compound; symmetry; case; method; result
cubic LaRhTe; F4̄3m; -; r²SCAN; "largest longitudinal piezoelectric stress coefficient 0.18 C/m²; largest longitudinal piezoelectric strain coefficient 4.0 pC/N; largest longitudinal piezoelectric voltage coefficient 19.5 mV m/N; largest piezoelectric shear coefficient 6.9 pC/N; hydrostatic piezoelectric coefficient 0.0 pC/N; largest coupling of a longitudinal thickness vibration 0.1 %"
α-trilithium nitride; -; -; HSE; calculated least direct gap 2.26 eV
Sc2CoNiAl; Imm2; -; r²SCAN; mean interband ε2 from 800 to 2500 nm 28
tetragonal MoMnNi₂; I4/mmm; -; PBEsol+SOC; net moment 0.50 μB per atom
cubic CaY₃Co; Pm3̄m; -; r²SCAN; "nearest neighbours (Y–Co) 2.68 Å; nearest neighbours (Ca–Y) 3.79 Å"
Nb₃Te₀.₅Bi₀.₅; Pm3̄n; substitutionally disordered alloy; r²SCAN; "mixing energy -5.0 meV/atom; interaction parameter -0.080 eV per shared site; density 9.92 g/cm³; volume above Vegard's law -0.1 %"
monoclinic NaSr₂AcTe₄; P2/m; -; GGA-PBEsol; elastic Debye temperature 190.3 K
triclinic Cu₉O₂(PO₄)₄(OH)₂; P1̄; -; r²SCAN; mean electron mass 16.00 electron masses
trigonal RbPd₂Se₃; P3̄m1; -; r2SCAN+rVV10 shifted to the HSE06 gap; "refractive index at long wavelengths 3.20; electronic permittivity 10.3; refractive index at 589 nm 3.46; birefringence at long wavelengths 0.816; birefringence at 589 nm 0.299; onset of direct absorption at 1 per μm 1.35 eV"
tetragonal Ca₂Au₄InSi₃; P4̄m2; -; r²SCAN; energy of formation -0.50 eV per atom
2H-MoTe2; P63/mmc; F on Te's site; r2SCAN+rVV10 with HSE06 band edges; "zero phonon line (hole capture at charge 0) 0.76 eV; relaxation energy (hole capture at charge 0) 0.38 eV; mean phonon energy (hole capture at charge 0) 15 meV; lower bound on the Huang Rhys factor (hole capture at charge 0) 25.5; classical barrier to nonradiative capture (hole capture at charge 0) 0.10 eV; emission peak if radiative (hole capture at charge 0) 0.38 eV"
Sr3Fe2O5; Immm; -; r2SCAN+U; mean electron mass 0.55 electron masses
monoclinic Ca₃LuTi₄O₁₂; Pm; -; r2SCAN+U; "field gradient Vzz (Lu) -13.3 ×10²¹ V/m²; field gradient's asymmetry (Lu) 0.25; quadrupole coupling size (Lu) 1124 MHz; highest NQR line (Lu) 239 MHz"
NbCrF6; P4/mmm; -; r²SCAN; "density of states within about 0.2 eV of the Fermi level 0.361 states/eV per atom; spin polarisation near the Fermi level 19.90 %; largest spin moment on one atom 3.642 μB"
Rh3NiGa2; P-3m1; (11-20) surface, 8.4 Å film; r²SCAN; "mean distance to the nearest neighbour 2.522 Å; distance between the film's outermost nuclei 6.460 Å; shortest distance between two atoms 2.501 Å"
monoclinic molybdenum diphosphide (MoP₂); C2/m; biaxially strained by -1.5% in the (001) plane; GGA-PBEsol; lowest optical phonon at the zone centre (negative if imaginary) 192.8 cm⁻¹
hexagonal ZnTa₃B₈; P6/mmm; -; SevenNet-0 (machine-learned potential); energy of formation -0.48 eV per atom
hexagonal Tb₃CuSnS₇; P6₃; Tb on the Cu site, under the most favorable growth conditions for the defect; r2SCAN with HSE06 band edges; "formation energy with Fermi level at valence band top (charge +2) -0.36 eV; formation energy with Fermi level at valence band top (charge 0) 3.50 eV"
trigonal Mg₂Nb₂C; P3̄m1; -; r²SCAN; "density 4.75 g/cm³; cohesive energy 5.07 eV/atom; states at Fermi level 0.356 per eV per atom"
tetragonal silver bismuth tungstate (AgBiW₂O₈); I4̄; -; r²SCAN; "field gradient Vzz (Ag) -1.72 ×10²¹ V/m²; field gradient's asymmetry (Ag) 0.00; field gradient Vzz (Bi) -2.23 ×10²¹ V/m²; field gradient's asymmetry (Bi) 0.00; quadrupole coupling size (Bi) 22.7 MHz; highest NQR line (Bi) 3.79 MHz"
tetragonal La₂P; I4/mmm; -; MACE-MPA-0 (machine-learned potential); "elastic constant C44 30.58 GPa; Poisson's ratio (Hill average) 0.268; longitudinal speed of sound in a polycrystal 4.154 km/s; transverse speed of sound in a polycrystal 2.337 km/s; elastic Debye temperature 258.7 K"
orthorhombic LaAsS₃; Pna2₁; -; r²SCAN; distance to the next valence band 0.53 eV
antiperovskite Nd3SnN; Pm-3m; -; r2SCAN+rVV10; "nearest neighbours (Nd–N) 2.49 Å; nearest neighbours (Nd–Sn) 3.52 Å"
hexagonal EuYbSi₄N₇; P6₃mc; -; r²SCAN; net moment 0.00 μB per atom